Computed values

Task: estimate the HLE17 result for a substitutional Ge impurity at the Si site (5-fold site) in Ca1 Fe4 Si4 Zr1 (space group P4/mmm, tetragonal) (on 1 of 16 sublattice sites).
Answer: near-Fermi-level density of states (DOS, window half-width ≈ 0.4 eV) 0.776 states/eV per atom, DOS spin polarization near E$_{F}$ -38.83 % and highest spin moment of any atom 2.161 μ_B

Task: estimate the r2SCAN result for Al3 Hf2 Ni1 (space group R$\bar{3}$m, rhombohedral).
Answer: shear modulus 104 GPa, modulus of elasticity in tension 251 GPa, Poisson's ratio σ 0.20, density 8.53 g/cm^3, incompressibility K 140 GPa and universal elastic anisotropy index 0.01

Task: estimate the LDA result for F6 Ni1 Rh1 (space group R$\bar{3}$, rhombohedral) (same cell size and shape as GeRhF$_{6}$).
Answer: magnetic moment per atom 0.37 Bohr magnetons per atom

Task: estimate the r2SCAN result for Ag1 Au3 La3 (space group Imm2, orthorhombic).
Answer: ε′(633 nm) -7.5 and Im(ε) at 633 nm 11